Calculated properties

Q: What does r²SCAN give for Ca2Pt2Bi (C2/c, no. 15)?
A: The energy above the convex hull is 58 meV per atom, the E_coh per atom is 4.49 eV/atom, the DOS at the Fermi level is 0.40 per eV per atom, the γ_band is 4.75 mJ/(mol K²), the crystallographic density D_x is 9.74 g/cm^3 and the formation enthalpy with spin-orbit coupling is -0.876 eV/atom.

Task: estimate the r²SCAN result for Zr4SbAsP2 (P-6m2, no. 187).
Answer: energy above the convex hull 3 meV per atom, E_coh per atom 5.76 eV/atom, DOS at the Fermi level 0.25 per eV per atom, γ_band 4.72 mJ/(mol K²), crystallographic density D_x 6.36 g/cm^3 and formation enthalpy with spin-orbit coupling -1.392 eV/atom

Task: estimate the PBEsol+DMFT result for a (001) film of CaRuO3 (calcium ruthenium trioxide) (approx. thickness 8 Å, S instead of the outermost O).
Answer: electronic specific heat coefficient C_el/T 18.855 mJ/(mol K²)

Q: What does r²SCAN give for WGe2 (I4/mmm)?
A: The entropy at 298.15 K is 93.03 J/(mol K).

Q: What does r²SCAN give for LaMg2In3 (P63/mmc, no. 194)?
A: The energy above the convex hull is 58 meV per atom, the E_coh per atom is 2.79 eV/atom, the DOS at the Fermi level is 0.49 per eV per atom, the γ_band is 6.90 mJ/(mol K²) and the crystallographic density D_x is 5.70 g/cm^3.

Task: estimate the r²SCAN result for VNiIrGa (I-4m2, no. 119).
Answer: energy above the convex hull 28 meV per atom, E_coh per atom 5.30 eV/atom, DOS at the Fermi level 0.29 per eV per atom, γ_band 2.72 mJ/(mol K²), crystallographic density D_x 11.95 g/cm^3 and formation enthalpy with spin-orbit coupling -0.471 eV/atom

Task: estimate the r2SCAN+rVV10 result for amorphous Si50Mg27Y23 oxide (remark: a learned potential made the glass).
Answer: vibrational entropy (300 K) 1.91 k_B per atom and zero-point energy 87.8 meV per atom

Q: What does PBEsol+DMFT give for C6H8Cl6Cu2N4 (P-1) (-0.8% biaxial strain in the (001) plane) (remark: not the ground state)?
A: The electronic specific heat coefficient C_el/T is 35.15 mJ/(mol K²).